hexagonal BaSi₄O₉ [P6̄c2, no. 188]
functional: SevenNet-0 (machine-learned potential)
unit cell volume: 355.5 Å³
number of atoms in the cell: 28
volume per atom: 12.70 Å³

triclinic MoCaON₂ [P1, no. 1]
functional: r2SCAN
unit-cell volume (Z = 4): 245.8 Å³

orthorhombic Al₄NiLu [Cmcm, no. 63]
functional: r2SCAN
volume of the conventional unit cell: 396.2 Å³
number of formula units Z: 4

orthorhombic TiMgGeO₅ [Amm2, no. 38]
functional: rigid-ion Morse (force field)
unit-cell volume: 358.2 Å³
number of atoms in the cell: 32
volume per atom: 11.19 Å³

NiPdSi2 [P21/m]
functional: MACE-MPA-0 (machine-learned potential)
unit cell volume (Z = 2): 107.1 Å³

rhombohedral Hf₅C₂Ge₂Sn [R3m, no. 160]
functional: PET-MAD-S 1.6 (machine-learned potential)
cell volume V (hexagonal axes): 615.7 Å³
number of atoms in the cell: 30
volume per atom: 20.52 Å³

cubic Ag₃Ti [Fm3̄m, no. 225]
functional: EAM (force field)
unit cell volume: 283.0 Å³
number of atoms in the cell: 16

BaPdAuIn2 [P4/nmm]
functional: r2SCAN
cell volume: 255.8 Å³
number of atoms in the cell: 10
volume per atom: 25.58 Å³

cubic In₂CaLi [F4̄3m, no. 216]
functional: RPBE
cell volume V (Z = 4): 417.9 Å³

cubic stannous telluride
functional: AM05
unit cell volume (Z = 4): 253.8 Å³
volume per atom: 31.72 Å³

monoclinic Sn₂NpNa₃Se₆ [C2/m, no. 12]
functional: r2SCAN+rVV10
conventional cell volume: 616.3 Å³
number of formula units Z: 2

cubic In₁₂Mn [Im3̄, no. 204]
functional: PBEsol
volume of the conventional unit cell: 625.1 Å³
number of formula units Z: 2